Crystal	Functional	Relative volume of formation [%]	Enthalpy of formation from the elements [eV/atom]	Reaction energy for formation from competing phases [eV/atom]
Ag9In4 with 5/16 substitution of In atoms by Al	r²SCAN	-4.81	-0.0538	-0.010